First-principles data

BiCu2SbSe4 (Pmn21)
functional: r2SCAN
volume of the conventional unit cell (Z = 2): 446.1 Å³
volume per atom: 27.88 Å³

PtS<sub>2</sub>SnTe<sub>2</sub> (P2/m, No. 10)
functional: optB88-vdW
volume of the conventional unit cell: 159.2 Å³
number of atoms in the cell: 6
volume per atom: 26.54 Å³

LiBa2CuP2 (P-6m2)
functional: r²SCAN+D3(BJ)
volume of the conventional unit cell (Z = 1): 143.1 Å³

Ga<sub>3</sub>TiV<sub>2</sub> (Cmmm, No. 65)
functional: r2SCAN
volume of the conventional unit cell: 171.1 Å³
number of atoms in the cell: 12

LaMg<sub>2</sub>Si<sub>2</sub> (P4/mmm, No. 123)
functional: r2SCAN
volume of the conventional unit cell (Z = 1): 108.6 Å³

Cr<sub>2</sub>F<sub>6</sub>Li (Pc, No. 7)
functional: r²SCAN+U
volume of the conventional unit cell: 203.4 Å³
number of formula units Z: 2
volume per atom: 11.30 Å³

BCuSe<sub>3</sub>Sr (Cmcm, No. 63)
functional: HSE06
volume of the conventional unit cell: 622.6 Å³
number of formula units Z: 4
volume per atom: 25.94 Å³

IrCuS4 (Cmmm)
functional: N12
volume of the conventional unit cell (12 atoms): 211.0 Å³

Na<sub>3</sub>Ni<sub>2</sub>O<sub>6</sub>Sc (C2/m, No. 12)
functional: r²SCAN+U
volume of the conventional unit cell (Z = 2): 250.8 Å³

GePV (P4/nmm, No. 129)
functional: N12
volume of the conventional unit cell: 80.28 Å³
number of formula units Z: 2
volume per atom: 13.38 Å³

magnesium chloride (P4<sub>2</sub>/mnm, No. 136)
functional: MACE-MPA-0 (machine-learned potential)
volume of the conventional unit cell (Z = 2): 135.0 Å³

AlBa<sub>2</sub>Zn (R3m, No. 160)
functional: r2SCAN
volume of the conventional unit cell (hexagonal axes, Z = 3): 493.6 Å³
volume per atom: 41.13 Å³

AlIn3N4 (P-43m)
functional: N12
volume of the conventional unit cell: 111.0 Å³
number of formula units Z: 1

hawleyite (cadmium sulfide)
functional: LDA
volume of the conventional unit cell (Z = 4): 195.3 Å³

Sc<sub>4</sub>Se<sub>3</sub>Si (I4/mmm, No. 139)
functional: PBEsol
volume of the conventional unit cell: 314.7 Å³
number of formula units Z: 2

W2S3O3 (C2/m)
functional: r²SCAN+rVV10
volume of the conventional unit cell (Z = 2): 326.3 Å³